First-principles data

* hexagonal Sc5Ge3 (#193): r2SCAN meta-GGA ħω_p 1.7 eV, ⟨v_F²⟩^(1/2) 0.20 ×10⁶ m/s, electron–phonon coupling-weighted log-average phonon energy ħω_log 20 meV, ħω̄_2 24 meV, λ⟨ω²⟩ 120 meV², energy below which phonons contribute 50% of the EPC constant λ 22 meV
* AgPdAsO6 (P-31c): r2SCAN meta-GGA me* in the ab plane 1.9 m0, me*[001] 1.8 m0
* orthorhombic YVO2(SeO3)2 (#39): r2SCAN meta-GGA VB1–VB2 splitting 0.48 eV
* tetragonal TiNbNi2Si4 (#99): r2SCAN meta-GGA density of electronic states at εF 0.41 per eV per atom
* orthorhombic PdPt3Si2 (#26): r2SCAN meta-GGA shortest Pt–Si bond length 2.33 Å, shortest Pd–Si bond length 2.46 Å
* hexagonal Hf3Pd2PtAl3 (#174): r2SCAN meta-GGA formation energy per atom -0.89 eV atom⁻¹
* hexagonal InTa3S6 (#193): r2SCAN meta-GGA (remark: metallic, and in good metals electrons carry most of the heat) Pugh ratio (K/G) 1.34, longitudinal wave speed cL 3.43 km s⁻¹, sound velocity vT (shear mode) 2.10 km s⁻¹, Debye sound velocity vD 2.31 km s⁻¹, Debye temperature θD 242 K, κph,min 0.52 W/(m K)
* tetragonal In3Bi (#139): r2SCAN+rVV10 theoretical electronic band gap Eg with SOC included 0.00 eV
* tetragonal V2CrFe (#123): r2SCAN meta-GGA spontaneous magnetization 0.12 T, spin polarisation at the Fermi level 3 %
* tetragonal AuNi2Zn (#119): WC formation energy per atom -0.09 eV atom⁻¹
* In12Ga4Ir2O15 (Pnn2), O vacancy, site 4c at 0.2 0.56 0.23: r2SCAN with HSE06 band edges (remark: By its imaginary polar vibration the perfect crystal would distort at 0 K, and these numbers are for the undistorted form) (+2/0) charge transition level above the VBM 1.45 eV, (+2/0) charge transition level below the CBM 0.94 eV
* tetragonal SrAgAlGe2 (#119): r2SCAN meta-GGA ρ_calc 5.72 g/cm³